CuSbP₂O₈ (C2/m, monoclinic) / HSE06 / calculated energy band gap: 2.06 eV
B₂PAs (I4̄2d, tetragonal), -1.5% uniaxial strain along [110] / GFN1-xTB (tight binding) / cell volume per atom: 12.4 Å³/atom
SnPdTm (P6̄2m, hexagonal) / r2SCAN / Tm 5d PDOS at E_F (states/eV/Tm atom): 0.39 / Pd 4d PDOS at E_F (states/eV/Pd atom): 0.13 / Sn 5s PDOS at E_F (states/eV/Sn atom): 0.034 / Sn 5p PDOS at E_F (states/eV/Sn atom): 0.27
TlRbI₂ (R3̄m, rhombohedral), (101̄0) surface, 4.3 Å film / HSE06 / calculated energy band gap: 2.62 eV
LaAgN (P4/nmm) / PBEsol / heat of formation: -0.57 eV atom⁻¹
hawleyite (CdS), -0.5% uniaxial strain along [001] / rVV10 / energy relative to the unstrained structure: 0.062 meV per atom / uniaxial stress (tension positive): -0.113 GPa
Zn₂VTi₅ (I4/mmm, tetragonal) / r2SCAN / saturation magnetisation μ_0M_s: 0.19 T / spin polarisation at the Fermi level: 19 %
SrTiPd2 (P4/mmm) / r2SCAN / ε′(633 nm): -7.4 / imaginary dielectric function ε_2(633 nm): 15
Mo4Rh3Ir2 (C2/m) / r2SCAN / imaginary part of the dielectric constant due to interband transitions at 0.5 eV: 144 / imaginary part of the dielectric constant due to interband transitions at 0.75 eV: 99 / imaginary part of the dielectric constant due to interband transitions at 1 eV: 73 / imaginary part of the dielectric constant due to interband transitions at 1.25 eV: 58 / imaginary part of the dielectric constant due to interband transitions at 1.5 eV: 51 / imaginary part of the dielectric constant due to interband transitions at 2 eV: 42
tetragonal HfH₂(101)/tetragonal ThOSe(001) interface / r²SCAN+rVV10 (remark: this method failed a lab check: work of separation) / ideal work of separation: 0.88 J/m^2
TlGaTe2 (I4/mcm) / HSE06 / heat of formation: -0.46 eV atom⁻¹
BaSn2 (P-3m1), electrons / r²SCAN + spin-orbit coupling (remark: The undoped crystal's own electrons and holes change the coefficient by 10 μV/K or more up to 10²⁰ per cm³ at 300 K, up to 10²⁰ at 600 K and up to 10²⁰ at 900 K, and the second set's often at heavier doping and lower temperature too. Those values, of which some even have their sign reversed, hang on the overlap, and on giving electrons and holes the same relaxation time. r2SCAN can close a real gap. HSE06 gives these bands no gap) / maximum PF/τ at room temperature with a Seebeck coefficient of at least 100 μV/K in magnitude: 24 ×10¹⁰ W/(m K² s)
CoSmGe (Pnma, orthorhombic) / r2SCAN / plasma frequency: 1.58 eV / rms Fermi velocity ⟨v_F²⟩^(1/2): 1.62 ×10⁵ m/s / ρ_0 × λ: 36.2 ×10⁻¹⁶ Ω m² / smallest intraband plasma frequency: 1.34 eV / maximum Drude plasma frequency: 1.84 eV / ρλ product along the best axis: 28.6 ×10⁻¹⁶ Ω m²
Pt₂Ru₃V₃ (Pmmm, orthorhombic) / r2SCAN / volume scaling exponent of the magnetic moment: 7.73 / bulk modulus B: 254 GPa
CoP (Cmc2₁, orthorhombic) / r2SCAN / average Bader volume per Co atom: 9.7 Å^3 / average Bader volume per P atom: 13.6 Å^3
In₂BeCl₄ (I4̄2m, tetragonal) / HSE06 / calculated minimum direct band gap: 0.58 eV / calculated electronic band gap E_g with SOC included: 0.60 eV